{"compound": "intermetallic Fe5Co2Ni3", "space_group": "P2/m", "method": "PET-OMat-S (machine-learned potential)", "unit cell volume (Z = 1) [Å³]": 112.2}
{"compound": "Zr4CN3", "space_group": "R-3m", "method": "r2SCAN", "cell volume V (hexagonal axes) [Å³]": 295.7, "number of atoms in the cell": 24, "volume per atom [Å³]": 12.32}
{"compound": "Au5Sn", "space_group": "R32", "method": "PET-OMat-S (machine-learned potential)", "cell volume (hexagonal axes) [Å³]": 340.1, "number of atoms in the cell": 18}
{"compound": "TiSiSb", "space_group": "P4/nmm", "method": "r2SCAN+D3(BJ)-ATM", "unit cell volume [Å³]": 106.1, "number of atoms in the cell": 6}
{"compound": "tungsten aluminum nitride W2Al5N7", "space_group": "P-6m2", "method": "PBEsol", "cell volume (14 atoms) [Å³]": 130.0}
{"compound": "geikielite (magnesium metatitanate)", "method": "rigid-ion Morse (force field)", "volume of the conventional unit cell (hexagonal axes) [Å³]": 317.1, "number of atoms in the cell": 30}
{"compound": "GaBP2", "space_group": "Pmc21", "method": "PBEsol+D3(BJ)", "volume of the conventional unit cell [Å³]": 120.3, "number of atoms in the cell": 8}
{"compound": "Sr2CuO2Br", "space_group": "R-3m", "method": "MACE-MPA-0+D3(BJ) (machine-learned potential)", "unit-cell volume (hexagonal axes, 18 atoms) [Å³]": 395.6, "volume per atom [Å³]": 21.98}
{"compound": "hexagonal europium(III) hydroxide", "method": "r2SCAN+rVV10", "volume of the unit cell [Å³]": 125.3, "number of atoms in the cell": 14}
{"compound": "palladium gold mercury antimonide Pd5Au2Hg2Sb", "space_group": "Cmmm", "method": "r2SCAN", "unit cell volume [Å³]": 342.8, "number of formula units Z": 2}
{"compound": "kagome Fe3Sn2", "space_group": "R-3m", "method": "RPBE", "unit cell volume (hexagonal axes, Z = 6) [Å³]": 502.5, "volume per atom [Å³]": 16.75}
{"compound": "intermetallic ScPt2Zn4", "space_group": "P42/mnm", "method": "r2SCAN", "volume of the conventional unit cell [Å³]": 222.9, "number of formula units Z": 2}
{"compound": "La2In", "space_group": "Pnma", "method": "PBEsol", "unit-cell volume [Å³]": 373.4, "number of formula units Z": 4}
{"compound": "intermetallic InAl5", "space_group": "P4/mmm", "method": "BEEF-vdW", "volume of the conventional unit cell (6 atoms) [Å³]": 109.3}
{"compound": "titanium manganese boride TiMnB", "space_group": "P-62m", "method": "r2SCAN", "volume of the conventional unit cell (9 atoms) [Å³]": 97.74}
{"compound": "zirconium nickel gallium antimonide Zr2Ni4GaSb", "space_group": "C2/m", "method": "r2SCAN+rVV10", "unit-cell volume [Å³]": 239.6, "number of atoms in the cell": 16}
{"compound": "Ti2BC", "space_group": "C2/m", "method": "r2SCAN", "unit cell volume [Å³]": 1032, "number of atoms in the cell": 96}
{"compound": "tungsten iridium silicide WIr3Si4", "space_group": "C2/m", "method": "r2SCAN", "unit cell volume (160 atoms) [Å³]": 2274}
{"compound": "Fe6NiIr3", "space_group": "R3m", "method": "r2SCAN", "unit cell volume (hexagonal axes, 30 atoms) [Å³]": 387.0}
{"compound": "chalcopyrite copper gallium selenide", "method": "MACE-MPA-0 (machine-learned potential)", "volume of the unit cell (16 atoms) [Å³]": 363.2}
{"compound": "Tl2GeClBr3", "space_group": "Immm", "method": "r2SCAN", "unit-cell volume [Å³]": 464.6, "number of formula units Z": 2, "volume per atom [Å³]": 33.18}
{"compound": "intermetallic VPt6Ag", "space_group": "P4/mmm", "method": "r2SCAN", "conventional cell volume (Z = 1) [Å³]": 121.0, "volume per atom [Å³]": 15.12}
{"compound": "rubidium indium bromide RbIn3Br6", "space_group": "P21/c", "method": "r2SCAN+rVV10", "cell volume V [Å³]": 681.6, "number of formula units Z": 2, "volume per atom [Å³]": 34.08}
{"compound": "CdGaSbSe", "space_group": "R3m", "method": "r2SCAN", "cell volume V (hexagonal axes) [Å³]": 346.4, "number of formula units Z": 3}